Calculated properties

Compound	Symmetry	Theory	Calculated Eg^dir [eV]
Rb2Ag2PaTe4	C2/m	hybrid DFT (HSE06)	1.31